First-principles data

Ti0.5Cr1.5AlC (P63/mmc), random alloy
functional: r²SCAN
mean magnitude of m_s(Cr) inside atomic spheres: 1.30 Bohr magnetons
mean magnitude of m_s(C) inside atomic spheres: 0.07 Bohr magnetons